Computed values

| formula | space group | theory | N_4d(EF) of Sr in states/(eV·Sr atom) | N_5s(EF) of In in states/(eV·In atom) | N_5p(EF) of In in states/(eV·In atom) |
|---|---|---|---|---|---|
| SrMg₅In₂ | #71 | r2SCAN | 0.49 | 0.031 | 0.61 |